Calculated properties

BaCa(SeO4)2 [R-3] by r2SCAN -> Ba-site Vzz -0.99 ×10²¹ V/m², electric field gradient asymmetry η at the barium nucleus 0.00, absolute value of eQV_zz/h at the barium nucleus 5.64 MHz, max. NQR freq. (Ba) 2.82 MHz, Ca-site Vzz -0.84 ×10²¹ V/m², electric field gradient asymmetry η at the calcium nucleus 0.00
Ta3WTe2S6 [Imm2] by r2SCAN+rVV10 -> W-site Vzz -14.2 ×10²¹ V/m², electric field gradient asymmetry η at the tungsten nucleus 0.16, Te-site Vzz 30.8 ×10²¹ V/m², electric field gradient asymmetry η at the tellurium nucleus 0.14
SrMg2Pt2 [I4/mmm] by r2SCAN -> Sr-site Vzz 5.63 ×10²¹ V/m², electric field gradient asymmetry η at the strontium nucleus 0.00, absolute value of eQV_zz/h at the strontium nucleus 41.6 MHz, max. NQR freq. (Sr) 6.93 MHz, Mg-site Vzz 0.41 ×10²¹ V/m², electric field gradient asymmetry η at the magnesium nucleus 0.00
LaAgAl4Ge2 [R-3m] by r2SCAN -> La-site Vzz 1.12 ×10²¹ V/m², electric field gradient asymmetry η at the lanthanum nucleus 0.00, absolute value of eQV_zz/h at the lanthanum nucleus 5.56 MHz, max. NQR freq. (La) 1.19 MHz, Ag-site Vzz 1.36 ×10²¹ V/m², electric field gradient asymmetry η at the silver nucleus 0.00